First-principles data

1. 4H-silicon carbide, lanthanum substituting for silicon (La$_\text{Si}$), Wyckoff site 2a, (x, y, z) = (0, 0, 0), atomic chemical potentials minimizing the defect formation energy: r²SCAN with HSE06 band edges formation energy E$_f$ of the defect with charge +3 for a Fermi level at the top of the valence band 5.33 eV, formation energy E$_f$ of the defect with charge +2 for a Fermi level at the top of the valence band 5.17 eV, formation energy E$_f$ of the defect with charge +1 for a Fermi level at the top of the valence band 5.51 eV, formation energy E$_f$ of the defect with charge 0 for a Fermi level at the top of the valence band 6.27 eV, formation energy E$_f$ of the defect with charge -1 for a Fermi level at the top of the valence band 7.58 eV